At the DFT (PBEsol) level, HfZrNbVN4 [#1] shows a formation energy per atom of -1.5 eV/atom.
At the HSE06 hybrid DFT level, Cu2NiSiO4 [#10] shows a formation energy per atom of -1.6 eV/atom.
At the vdW-DF-C09 level, Ga2In2BN5 [#44] (remark: doubtful: it includes the strain energy of another functional's geometry) shows a formation energy per atom of -0.4 eV/atom.
At the r²SCAN+rVV10 level, Ti2Ni3As4 [P63mc] shows a formation energy per atom of -0.6 eV/atom.
At the r2SCAN meta-GGA level, InAl2BSb4 [#156] shows a formation energy per atom of 0.1 eV/atom.
According to r2SCAN meta-GGA, PdAu3Sb4 [#164] has a formation energy per atom of -0.1 eV/atom.
At the r²SCAN+rVV10 level, LaBiRuO5 [#62] shows a formation energy per atom of -2.0 eV/atom.
According to r2SCAN meta-GGA, Ba2CeO4 [#139] has a formation energy per atom of -3.2 eV/atom.
According to r2SCAN meta-GGA, AgSbO3 [#12] has a formation energy per atom of -1.1 eV/atom.
According to r²SCAN+rVV10, C14H17FN2O2S [#4] has a formation energy per atom of -0.2 eV/atom.
According to PET-MAD-S 1.6 (machine-learned potential), Ta5Au [#65] has a formation energy per atom of 0.0 eV/atom.
At the HSE06 hybrid DFT level, Cd4Te2SSe [#8] (remark: doubtful: it includes the strain energy of another functional's geometry) shows a formation energy per atom of -0.6 eV/atom.
According to PET-OMAD-S (machine-learned potential), Cd8SSe7 [#156] has a formation energy per atom of -0.6 eV/atom.
According to r2SCAN meta-GGA, BaCaGa [#129] has a formation energy per atom of -0.3 eV/atom.
At the MS-B86bl level, TaCrGe [#189] (remark: doubtful: it includes the strain energy of another functional's geometry) shows a formation energy per atom of -0.2 eV/atom.
According to r2SCAN meta-GGA, Mg4Rh7P6 [#229] has a formation energy per atom of -0.8 eV/atom.
At the r²SCAN+rVV10 level, CoPt3Te8 [#12] shows a formation energy per atom of -0.4 eV/atom.
According to r2SCAN meta-GGA, Nb4AgGaC2 [#187] has a formation energy per atom of -0.4 eV/atom.
According to r²SCAN+rVV10, NiMnFeS3 [#11] has a formation energy per atom of -0.6 eV/atom.
According to HSE06 hybrid DFT, PtIn3 [I4/mmm] has a formation energy per atom of -0.1 eV/atom.
According to SevenNet-0 (machine-learned potential), Hf6RhSn2 [#189] has a formation energy per atom of -0.4 eV/atom.
At the DFT-LDA level, Na2ZnSn2S6 [Fdd2] shows a formation energy per atom of -0.7 eV/atom.
At the r2SCAN meta-GGA level, LaPd2Ge2 [I4/mmm] shows a formation energy per atom of -0.9 eV/atom.
At the DFT (PBEsol) level, HfVTa4Nb4 [P-1] shows a formation energy per atom of 0.1 eV/atom.
At the r2SCAN meta-GGA level, AgAlZrSe4 [#82] shows a formation energy per atom of -1.0 eV/atom.
At the HSE06 hybrid DFT level, IrCo2 [#227] (remark: doubtful: it includes the strain energy of another functional's geometry) shows a formation energy per atom of -0.1 eV/atom.
At the r2SCAN meta-GGA level, HoFe2Ge2 [I4/mmm] shows a formation energy per atom of -0.5 eV/atom.
According to r²SCAN+U, Sr3AcMn2O8 [#38] has a formation energy per atom of -2.9 eV/atom.
At the r2SCAN meta-GGA level, RbHg2F8 [P-1] shows a formation energy per atom of -1.5 eV/atom.
At the PET-MAD-S 1.6 (machine-learned potential) level, Li7P [#225] shows a formation energy per atom of -0.1 eV/atom.
At the r2SCAN meta-GGA level, SrMg3Pt2 [#12] shows a formation energy per atom of -0.7 eV/atom.
Experiment gives Cd3P2 (P42/nmc) a formation enthalpy of -27.4 kcal/mol (298 K). According to BLYP, α-Cd3P2 [P42/nmc] has a formation energy per atom of -0.1 eV/atom.